Within PET-OMat-S (machine-learned potential), monoclinic ordered Mg₀.₅Zn₀.₅LaIn (space group C2/m) is found to have a cell volume of 334.2 Å³ and a number of atoms in the cell of 12.
Within SevenNet-0 (machine-learned potential), ZrTiO4 (space group C2) is found to have a unit-cell volume of 639.6 Å³ and a number of atoms in the cell of 24.